Simulation summary

We ran r2SCAN+rVV10 on monoclinic Cs3LaSm2Te6 (C2/m) and found that its volume is 41.0 Å3/atom.
We ran DFT (r2SCAN) on orthorhombic Lu2GaSbO7 (Imma) and found that its ΔE_f is -2.78 eV atom⁻¹.
When a Cr substitutional on Nb in monoclinic Ca2LaNbO6 (Pc) is calculated with r2SCAN with HSE06 band edges, the ZPL for capture of a valence-band hole (initial charge state -2) is 2.86 eV, the d_FC (hole capture, initial charge state -2) is 1.02 eV, the mean phonon energy ħω for hole capture at q = -2 is 67 meV, the lower-bound Huang-Rhys factor for capture of a hole by the defect with charge -2 is 15.1, the classical barrier height E_b for nonradiative h⁺ capture at q = -2 is 0.83 eV and the luminescence peak if a centre of charge -2 captures a hole radiatively is 1.84 eV.
We ran DFT (r2SCAN) on samarium gallium garnet (Sm3Ga5O12) and found that its nearest-neighbour bond length d(Ga–O) is 1.85 Å and its nearest-neighbour bond length d(Sm–O) is 2.39 Å.
When monoclinic ordered ZnTe0.25Se0.75 (Cm) is calculated with DFT-PBEsol (remark: doubtful), the average high-frequency dielectric constant is 6.614 and the orientationally averaged refractive index in the long-wavelength limit is 2.572.
When Ba2YO3Br (P4/nmm) is calculated with DFT (r2SCAN), the density of states effective mass for electrons is 0.88 m₀, the N_C (300 K) is 2.1e+19 cm⁻³, the ΔE to next CB is 0.49 eV, the effective hole mass is 1.8 m₀, the valence-band density-of-states effective mass is 3.9 m₀ and the valence band effective density of states N_v at 300 K is 1.9e+20 cm⁻³.
When cubic MgNiPdGa (F-43m) is calculated with DFT (r2SCAN), the Ga 4p orbital occupancy per atom is 2.8 and the E_F-referenced center of mass of the occupied Ga 4p partial DOS is -3.60 eV.
When rhombohedral BaSrAsCl (R3m) is calculated with r2SCAN+rVV10, the hull distance is 20 meV atom⁻¹, the atomization energy per atom is 4.14 eV atom⁻¹ and the ρ is 4.19 g/cm^3.
We ran DFT (r2SCAN) on grossite CaAl4O7(110) (O-terminated, with Al beneath) and found that its outward shift δz of outer O atoms with respect to mid-slab is 0.03 Å.
We ran DD-RSH-CAM on monoclinic RbCdInI4Br2 (C2) (biaxially strained by -1.5% in the (001) plane) and found that its calculated E_g (direct) is 4.145 eV.
We ran r2SCAN+rVV10 on the TiN(001)/MoSi-terminated Mo5Si3(110) (W5Si3 structure) interface and found that its reversible work per unit area to separate the interface into two free surfaces is 2.51 J/m^2, its metal–substrate work of adhesion W_a (not exceeding 2σ_metal) is 2.51 J/m^2, its contact angle is 66 ° and its interface spacing is 2.07 Å.
We ran r2SCAN with HSE06 band edges on a Cu-on-As antisite defect in tetragonal Cu3AsS4 (I-42m) (growth conditions giving the lowest defect formation energy) and found that its defect formation energy ΔH_D,q (q = -2, E_F = E_V) is 1.55 eV.